Calculated properties

1. RbCuC₂ (P4/mmm): DFT-r2SCAN E_form 0.2 eV per atom